Simulation summary

r2SCAN predicts that Sr$_2$YbReO$_6$ (space group Fm$\bar{3}$m) has a m(Yb) of -0.65 μB, a m(Re) of 0.76 μB and a m(O) of 0.02 μB. HSE06 gives Ba3SrZn2As2Sb2 (space group Pm) a formation energy per atom of -1.0 eV atom⁻¹. PET-OMAD-S+D3(BJ) (machine-learned potential) gives α-AgGaO2 (space group R-3m) (+3% uniaxial strain along [1-100], other dimensions held) an E(ε) − E(0) of 7.479 meV atom⁻¹ and a σ$_{uniaxial}$ (tensile > 0) of 6.651 GPa. r²SCAN+U and HSE06 gives Sr$_2$FeScO$_5$ (space group Cmc2$_1$) a highest longitudinal piezoelectric constant e of 0.55 C/m², a piezoelectric coefficient d$_{33}$ maximized over crystal orientation of 5.6 pC/N, a maximum shear piezoelectric charge constant of 10.3 pC/N, a magnitude of the hydrostatic piezoelectric coefficient d$_h$ of 0.5 pC/N, an effective g$_{33}$ along the optimum direction of 38.4 mV m/N and a largest squared electromechanical coupling coefficient for thickness vibration of 1.2 %. r2SCAN gives Co$_2$B(1 0 1) (space group I4/mcm) (Co termination above B) a sphere-integrated magnetic moment of the topmost cobalt atoms of 1.66 μB. r2SCAN gives MgTi3N4 (space group Pm-3m) a mean atomic volume of 10 Å^3/atom. r2SCAN predicts that a film of NiSi on Si(111), with Sc segregation has a specific interface energy γ$_i$ of 0.73 J/m^2. PET-OMat-S (machine-learned potential) gives ReRh2 (space group Cmcm) (at 7.5 GPa) (remark: without LO-TO splitting) a highest phonon wavenumber at q = 0 (without LO–TO splitting) of 267 cm-1. r²SCAN+rVV10 gives Cs$_3$NaHg$_2$Cl$_8$ (space group P$\bar{3}$m1) an electron occupation of the 5p subshell per cesium atom of 6.0, an occupied Cs 5p band center relative to the valence band maximum of -6.22 eV, an electron occupation of the 5d subshell per mercury atom of 10, an occupied Hg 5d band center relative to the valence band maximum of -5.10 eV, an electron occupation of the 3p subshell per chlorine atom of 5.7 and an occupied Cl 3p band center relative to the valence band maximum of -1.11 eV. r2SCAN predicts that CaCoSi$_3$ (space group Cmmm) has a nearest-neighbour Co–Si distance of 2.22 Å and a nearest-neighbour Ca–Si distance of 2.98 Å. PET-OMAD-S (machine-learned potential) gives Sr3Al2As4 (space group C2/m) an incompressibility of 36 GPa. PBEsol + SOC gives WPt$_2$ (space group Immm) an electrical resistivity at 300 K of 16 uOhm cm. HISS gives C$_{18}$H$_{16}$N$_2$O$_4$ (space group P$\bar{1}$) (under 3 GPa pressure) a calculated VBM–CBM gap of 3.6 eV. r2SCAN gives ScRu$_2$Ge$_2$ (space group I4/mmm) a real part of the dielectric function at 633 nm of 5.1 and an imaginary part of the dielectric function at 633 nm of 18. r2SCAN predicts that YMn2GaC (space group Cmcm) has a plasma frequency ω$_p$ of 1.97 eV, an RMS Fermi velocity of 2.71 ×10⁵ m/s, a ρλ of 35.9 ×10⁻¹⁶ Ω m², a lowest plasma frequency ω$_p$ of 1.38 eV, a plasma frequency along the direction where it is highest of 2.28 eV and an electrical resistivity times electron mean free path (ρ·λ) for transport along the best axis of 26.3 ×10⁻¹⁶ Ω m². PBEsol gives ordered YP$_{0.25}$Sb$_{0.75}$ (space group Cmmm) (remark: without LO-TO splitting) a highest phonon wavenumber at q = 0 (without LO–TO splitting) of 234 cm-1.